First-principles data

[r²SCAN+U] NiTe2O5 in Pnma: conventional cell volume (Z = 8) = 921.0 Å³, volume per atom = 14.39 Å³
[DFT-r2SCAN] BaLaCuS3 in Cmcm: volume of the unit cell (24 atoms) = 606.4 Å³, volume per atom = 25.27 Å³
[BLYP] BaCuSF in P4/nmm: conventional cell volume (8 atoms) = 164.9 Å³
[DFT-r2SCAN] BaMgCoIn4 in P4/mmm: volume of the unit cell (Z = 1) = 180.2 Å³
[DFT-r2SCAN] DyRuSi2 in Pbcm: unit cell volume = 280.5 Å³, number of atoms in the cell = 16, volume per atom = 17.53 Å³
[DFT-r2SCAN] Eu2H3Cl in P-3m1: unit cell volume (6 atoms) = 94.50 Å³
[DFT-r2SCAN] T2-MgAl2C2 in P-3m1: unit-cell volume (Z = 1) = 57.10 Å³
[SevenNet-l3i5 (machine-learned potential)] KRbTa2O6 in C2/m: volume of the unit cell = 671.0 Å³, number of formula units Z = 4, volume per atom = 16.77 Å³
[MACE-MPA-0 (machine-learned potential)] BeTa2 in I4/mcm: volume of the conventional unit cell = 178.3 Å³, number of formula units Z = 4
[DFT-PBEsol] Ti2Pd2NiCuZn2 in P-4m2: unit-cell volume (8 atoms) = 108.6 Å³
[MACE-MPA-0 (machine-learned potential)] Fe2MnCo5Al4 in I4/mmm: unit cell volume = 285.8 Å³, number of atoms in the cell = 24, volume per atom = 11.91 Å³
[HISS] Sn3Si2Ge in Cm: cell volume V (Z = 2) = 323.7 Å³, volume per atom = 26.97 Å³